First-principles data

NiAs-type zirconium monotelluride (P6_3/mmc, hexagonal); DFT-LDA; unit cell volume (4 atoms) 91.27 Å³
Ti4C (Cmce); DFT (r2SCAN); unit cell volume (Z = 4) 302.4 Å³; volume per atom 15.12 Å³